crystal  space group  theory  result
Sc6Cu2O  P21/c  r2SCAN  Sc 3d partial density of states at the Fermi level per eV per Sc atom 0.16; Cu 3d partial density of states at the Fermi level per eV per Cu atom 0.024; O 2p partial density of states at the Fermi level per eV per O atom 0.011
Fe2Bi3 intermetallic  R-3c, No. 167  r2SCAN  Fe 3d partial density of states at the Fermi level per eV per Fe atom 0.81; Bi 6s partial density of states at the Fermi level per eV per Bi atom 0.021; Bi 6p partial density of states at the Fermi level per eV per Bi atom 0.29